MgPSe3, S substituting for Se in a sheet, 1 in 24
functional: DFT-HSE06
calculated maximum bandgap in the neighbourhood of the Fermi energy: 3.081 eV
calculated energy of the lowest unoccupied state relative to the highest occupied state: 3.081 eV

(101)-oriented Ni2MgO3 surface [Immm, no. 71], outermost layer NiO, subsurface MgO, from the bulk band edges
functional: DFT-HSE06
surface ionization potential: 6.05 eV

FeMnS2 [P-4m2, no. 115]
functional: r²SCAN+U+rVV10 and HSE06
high-frequency dielectric constant ε_∞: 6.45
ε_ion: 3.74
refr. index: 2.54
birefringence: 0.343
reflectivity below the band gap: 0.189
electronic polarizability: 12.0 Å³ per formula unit

In2Mg3Se6 [R3, no. 146]
functional: r²SCAN+SOC
intrinsic S at 900 K: -664 μV K⁻¹

Sr2InAsO6 [P21/c]
functional: DFT-r2SCAN
formation enthalpy: -2.31 eV atom⁻¹

Zn2BiCsCl8 [R-3, no. 148]
functional: r²SCAN+rVV10
energy above hull (E_hull): 21 meV per atom
cohesive energy per atom: 2.96 eV atom⁻¹
ρ: 3.82 g/cm3
formation energy with SOC: -1.493 eV atom⁻¹

K2Pd3PtSe6 [R-3m]
functional: r²SCAN+rVV10
energy above hull (E_hull): 0.0 meV per atom
cohesive energy per atom: 3.83 eV atom⁻¹
ρ: 5.97 g/cm3
formation energy with SOC: -0.700 eV atom⁻¹

AlRu3Ta2 [P4/mmm, no. 123]
functional: DFT-r2SCAN
total spin magnetic moment with spin-orbit coupling: 0.37 μB per formula unit